Simulation summary

[HSE06] GaN, substitutional Al on the Ga site adjacent to the N self-interstitial (Al_Ga–Nᵢ) (remark: shallow levels aren't counted): highest stable charge = 3 e, lowest stable charge = -1 e
[PBEsol] Sc₄RuRh₂Sn (space group R3̄m, rhombohedral), neutral Sn-on-Sc antisite defect (SnSc) (14-fold site), 32-site supercell, all Δμ = 0 relative to the elemental phases: formation energy = 0.5 eV
[r2SCAN] Pt2Bi5 (space group C2/c), (001) surface (remark: perhaps lowered by a distortion): surface energy = 0.5 J/m²
[r2SCAN+U] SrCuAs₂O₇ (space group P2₁/c, monoclinic): quadrupole coupling size (Cu) = 92.5 MHz, highest NQR line (Cu) = 46.3 MHz
[r2SCAN] Ba4Nd2Cu2O9 (space group P-4n2): electron mass (along c) = 1.1 m_e
[r2SCAN+U] MnNb₄O₁₂ (space group P1, triclinic): isochoric specific heat at 298 K = 0.506 J/(g K)
[r2SCAN] NiRuRh (space group Imm2, orthorhombic): interband ε2 (3 eV) = 18, interband ε2 (5 eV) = 5.1
[PET-MAD-S 1.6 (machine-learned potential)] Ta₂PtPd (space group Cmmm, orthorhombic) (remark: without LO-TO splitting): highest zone-center phonon = 201 cm⁻¹
[r2SCAN+rVV10] Ca₇LaN₃ (space group P3m1, trigonal): energy above hull = 41 meV/atom, cohesive energy = 3.86 eV/atom, density = 2.62 g/cm³
[r2SCAN] PdPt₁₂In₃ (space group P4/mmm, tetragonal): nearest neighbours (Pd–Pt) = 2.78 Å, nearest neighbours (Pt–Pt) = 2.78 Å, nearest neighbours (Pt–In) = 2.83 Å
[r2SCAN] HoAu₄ (space group I4/m, tetragonal): elastic constant (C11) = 154 GPa, elastic constant (C12) = 118 GPa, elastic constant (C13) = 117 GPa, elastic constant (C33) = 154 GPa, elastic constant (C44) = 49.0 GPa, elastic constant (C66) = 43.1 GPa
[r2SCAN] TaPt₅ (space group Cmmm, orthorhombic): bulk modulus = 267 GPa